{"compound": "In₄As₃N", "space_group": "P4̄3m", "method": "LAK", "cell volume (Z = 1) [Å³]": 207.2, "volume per atom [Å³]": 25.90}
{"compound": "MgMnO₃", "space_group": "R3̄", "method": "r2SCAN+rVV10", "cell volume (hexagonal axes) [Å³]": 286.5, "number of atoms in the cell": 30}
{"compound": "CSi₉", "space_group": "Cm", "method": "PET-OMat-S (machine-learned potential)", "cell volume [Å³]": 359.9, "number of atoms in the cell": 20, "volume per atom [Å³]": 17.99}
{"compound": "La₂PdPtBi₂", "space_group": "R3m", "method": "HSE06 hybrid DFT", "cell volume (hexagonal axes, Z = 3) [Å³]": 494.5}
{"compound": "PoSe₂", "space_group": "C2/m", "method": "PET-MAD-S 1.6+D3(BJ) (machine-learned potential)", "cell volume [Å³]": 354.4, "number of atoms in the cell": 12}
{"compound": "Ta₃W₅", "space_group": "Pmmm", "method": "PET-OMat-S (machine-learned potential)", "cell volume (Z = 1) [Å³]": 134.7, "volume per atom [Å³]": 16.84}
{"compound": "nitinol", "space_group": "P4/nmm", "method": "PET-OMat-S (machine-learned potential)", "cell volume [Å³]": 54.32, "number of atoms in the cell": 4}
{"compound": "Nd₆Ge₃S₁₄", "space_group": "P3", "method": "r2SCAN+rVV10", "cell volume [Å³]": 520.9, "number of formula units Z": 1}
{"compound": "Sr₂ZrSnO₆", "space_group": "I4/m", "method": "r2SCAN meta-GGA", "cell volume [Å³]": 272.9, "number of formula units Z": 2}
{"compound": "InAl₂NAs₂", "space_group": "Cm", "method": "r2SCAN meta-GGA", "cell volume [Å³]": 232.0, "number of atoms in the cell": 12}
{"compound": "AlScO₃", "space_group": "Pnma", "method": "SevenNet-0 (machine-learned potential)", "cell volume [Å³]": 215.9, "number of atoms in the cell": 20}
{"compound": "Cd₄Zn₃S₅Te₂", "space_group": "R3m", "method": "GGA-PBEsol", "cell volume (hexagonal axes, 42 atoms) [Å³]": 1035}
{"compound": "ZrWS₅", "space_group": "Pc", "method": "r2SCAN+rVV10", "cell volume (56 atoms) [Å³]": 1130}
{"compound": "TaPd₂Au₆", "space_group": "C2/m", "method": "r2SCAN meta-GGA", "cell volume (18 atoms) [Å³]": 304.1}
{"compound": "Sc2WRe5N12", "space_group": "Amm2", "method": "r2SCAN meta-GGA", "cell volume (Z = 2) [Å³]": 455.6, "volume per atom [Å³]": 11.39}
{"compound": "MgHgIn₄S₈", "space_group": "F4̄3m", "method": "r2SCAN meta-GGA", "cell volume [Å³]": 1286, "number of formula units Z": 4}
{"compound": "LiCrHfS₄", "space_group": "Imma", "method": "r2SCAN meta-GGA", "cell volume (Z = 4) [Å³]": 547.7}
{"compound": "CoPd", "space_group": "Cmcm", "method": "r2SCAN meta-GGA", "cell volume [Å³]": 105.0, "number of formula units Z": 4}
{"compound": "SbTe₂", "space_group": "C2/m", "method": "r2SCAN meta-GGA", "cell volume [Å³]": 400.2, "number of atoms in the cell": 12}
{"compound": "B2 nickel monoaluminide", "space_group": "Pm3̄m", "method": "EAM (force field)", "cell volume [Å³]": 22.71, "number of atoms in the cell": 2}
{"compound": "Ca₂CuZn₂P₃", "space_group": "P6₃/mmc", "method": "r2SCAN+rVV10", "cell volume [Å³]": 296.3, "number of atoms in the cell": 16}
{"compound": "NaLaHf₂S₆", "space_group": "C2/m", "method": "r2SCAN meta-GGA", "cell volume (Z = 2) [Å³]": 524.8}
{"compound": "Ag₂CdGeSe₂Te₂", "space_group": "P1", "method": "GGA-PBEsol", "cell volume (Z = 1) [Å³]": 225.5, "volume per atom [Å³]": 28.19}
{"compound": "TiMo3W2PtIr", "space_group": "Pm", "method": "PET-OMat-S (machine-learned potential)", "cell volume [Å³]": 125.4, "number of formula units Z": 1}